{"compound": "Co₃Li₂O₆", "space_group": "C2/m", "method": "r²SCAN+U", "atomic volume [Å³/atom]": 8.8}
{"compound": "fluorite-type Al₂Cu", "experimental value": "Al2Cu (θ, I4/mcm): density 4.36 g/cm³", "method": "r²SCAN+rVV10", "volumetric mass density [g/cc]": 4.16, "energy above the lowest-energy combination of other phases [meV atom⁻¹]": -43, "cohesive energy Ec [eV per atom]": 4.07, "electronic density of states at the Fermi level N(EF) [per eV per atom]": 0.27}